## wurtzite beryllium oxide [P63mc]
r2SCAN, from the elastic constants results
polycrystalline P-wave velocity VP: 12.16 km s⁻¹
transverse elastic wave velocity vt of the polycrystalline material: 7.42 km s⁻¹
Debye temperature (TD) derived from the elastic tensor: 1283 K
experiment: longitudinal speed of sound = 12.05 km/s (bromellite, polycrystal, 298 K, ultrasonic interferometry), transverse speed of sound = 7.03 km/s (ceramic, Thermalox grade, sample density 2.84 g/cm3), Debye temperature = 1173 K (approximate)